{"compound": "PbNiSi2O6", "space_group": "C2/c", "method": "r²SCAN+U", "field gradient Vzz (Pb) [×10²¹ V/m²]": 18.9, "field gradient's asymmetry (Pb)": 0.29, "field gradient Vzz (Ni) [×10²¹ V/m²]": -2.44, "field gradient's asymmetry (Ni)": 0.18, "quadrupole coupling size (Ni) [MHz]": 9.57, "highest NQR line (Ni) [MHz]": 4.81}
{"compound": "Sn4PoSe3", "space_group": "Pm", "method": "r²SCAN+rVV10", "field gradient Vzz (Po) [×10²¹ V/m²]": 24.6, "field gradient's asymmetry (Po)": 0.73}
{"compound": "Cs2RbPtO2", "space_group": "Pnnm", "method": "r²SCAN+rVV10", "field gradient Vzz (Cs) [×10²¹ V/m²]": -12.1, "field gradient's asymmetry (Cs)": 0.82, "quadrupole coupling size (Cs) [MHz]": 1.00, "highest NQR line (Cs) [MHz]": 0.199, "field gradient Vzz (Rb) [×10²¹ V/m²]": 13.1, "field gradient's asymmetry (Rb)": 0.40}
{"compound": "CaPt2GaSn", "space_group": "P4/nmm", "method": "DFT (r2SCAN)", "field gradient Vzz (Ca) [×10²¹ V/m²]": 1.27, "field gradient's asymmetry (Ca)": 0.00, "quadrupole coupling size (Ca) [MHz]": 1.25, "highest NQR line (Ca) [MHz]": 0.268, "field gradient Vzz (Ga) [×10²¹ V/m²]": -1.93, "field gradient's asymmetry (Ga)": 0.00}
{"compound": "FeCoRhPt", "space_group": "I-4m2", "method": "DFT (r2SCAN)", "field gradient Vzz (Rh) [×10²¹ V/m²]": 2.83, "field gradient's asymmetry (Rh)": 0.00}
{"compound": "BaAg2BiS4", "space_group": "I-42m", "method": "r²SCAN+rVV10", "field gradient Vzz (Bi) [×10²¹ V/m²]": -8.14, "field gradient's asymmetry (Bi)": 0.00, "quadrupole coupling size (Bi) [MHz]": 83.1, "highest NQR line (Bi) [MHz]": 13.9, "field gradient Vzz (S) [×10²¹ V/m²]": -11.3, "field gradient's asymmetry (S)": 0.33}
{"compound": "LaY2Co2", "space_group": "C2/c", "method": "DFT (r2SCAN)", "field gradient Vzz (Co) [×10²¹ V/m²]": -3.51, "field gradient's asymmetry (Co)": 0.82, "quadrupole coupling size (Co) [MHz]": 35.7, "highest NQR line (Co) [MHz]": 7.09}
{"compound": "Ac3Cu2MnO9", "space_group": "P-3m1", "method": "r²SCAN+U", "field gradient Vzz (Cu) [×10²¹ V/m²]": -12.3, "field gradient's asymmetry (Cu)": 0.02, "quadrupole coupling size (Cu) [MHz]": 65.4, "highest NQR line (Cu) [MHz]": 32.7, "field gradient Vzz (Mn) [×10²¹ V/m²]": -1.94, "field gradient's asymmetry (Mn)": 0.01}
{"compound": "K3SbO3", "space_group": "P213", "method": "DFT (r2SCAN)", "field gradient Vzz (Sb) [×10²¹ V/m²]": -28.0, "field gradient's asymmetry (Sb)": 0.00, "quadrupole coupling size (Sb) [MHz]": 368, "highest NQR line (Sb) [MHz]": 110, "field gradient Vzz (O) [×10²¹ V/m²]": 7.59, "field gradient's asymmetry (O)": 0.15}
{"compound": "La2Pd4GeSi3", "space_group": "P-4m2", "method": "DFT (r2SCAN)", "field gradient Vzz (La) [×10²¹ V/m²]": 4.10, "field gradient's asymmetry (La)": 0.20, "quadrupole coupling size (La) [MHz]": 20.4, "highest NQR line (La) [MHz]": 4.36, "field gradient Vzz (Ge) [×10²¹ V/m²]": -10.9, "field gradient's asymmetry (Ge)": 0.00}
{"compound": "ScZr3C4", "space_group": "P2/c", "method": "DFT (r2SCAN)", "field gradient Vzz (Sc) [×10²¹ V/m²]": 0.20, "field gradient's asymmetry (Sc)": 0.04, "quadrupole coupling size (Sc) [MHz]": 1.07, "highest NQR line (Sc) [MHz]": 0.230}
{"compound": "C8H10N4O4S", "space_group": "P-1", "method": "r²SCAN+rVV10", "field gradient Vzz (S) [×10²¹ V/m²]": 22.4, "field gradient's asymmetry (S)": 0.41, "quadrupole coupling size (S) [MHz]": 37.6, "highest NQR line (S) [MHz]": 19.3}